DFT results

Ba1 Ca1 Sb2 Zn1 (Cmc2₁, #36) by SevenNet-0 (machine-learned potential) -> unit cell volume (20 atoms) 643.2 Å³
MoP (molybdenum phosphide) (P6₃/mmc, #194) by HSE06 hybrid DFT -> unit cell volume (4 atoms) 56.43 Å³
C₁₀H₄BrFO₃ (P2₁2₁2₁, #19) by r²SCAN+rVV10 -> unit cell volume 861.8 Å³, number of formula units Z 4
Cd1 Mg1 S2 (I-42d, #122) by vdW-DF -> unit cell volume (16 atoms) 413.6 Å³
Nb6Mo (C2/m) by r2SCAN meta-GGA -> unit cell volume (Z = 2) 246.8 Å³, volume per atom 17.63 Å³
AlN (aluminum nitride) (F-43m, #216) by DFT (PBEsol) -> unit cell volume 83.89 Å³, number of formula units Z 4
Al1 Pd2 Rh1 (P4/mmm, #123) by HSE06 hybrid DFT -> unit cell volume 56.52 Å³, number of atoms in the cell 4
K5SeCl3 (P-62m) by MACE-MPA-0+D3(BJ) (machine-learned potential) -> unit cell volume 376.7 Å³, number of atoms in the cell 9
MnS₂ (manganese disulfide) (P-3m1, #164) by r²SCAN+rVV10 -> unit cell volume (3 atoms) 54.66 Å³
body-centered cubic ruthenium by DFT-LDA -> unit cell volume 26.98 Å³, number of atoms in the cell 2
As1 Se1 Ta3 (I4mm, #107) by r²SCAN+rVV10 -> unit cell volume (Z = 2) 182.9 Å³
lomonosovite (Na₅Ti₂Si₂O₉(PO₄)) by r2SCAN meta-GGA -> unit cell volume 540.0 Å³, number of atoms in the cell 46, volume per atom 11.74 Å³
SrPtWO6 (P312) by r²SCAN+D3(BJ)-ATM -> unit cell volume 126.2 Å³, number of atoms in the cell 9, volume per atom 14.02 Å³
Au1 In1 O2 (R-3m, #166) by r2SCAN meta-GGA -> unit cell volume (hexagonal axes, 12 atoms) 177.1 Å³
Ba1 O6 Pd1 Ru1 (P312, #149) by r2SCAN meta-GGA -> unit cell volume 134.3 Å³, number of atoms in the cell 9
Pr1 Rb1 S3 Zn1 (Pnma, #62) by r²SCAN+rVV10 -> unit cell volume (Z = 4) 586.1 Å³, volume per atom 24.42 Å³